DFT results

| Formula | Symmetry | Functional | Formation energy per atom [eV atom⁻¹] |
|---|---|---|---|
| In3GaAsSb3 | Pm | r2SCAN+D3(BJ)-ATM | -0.22 |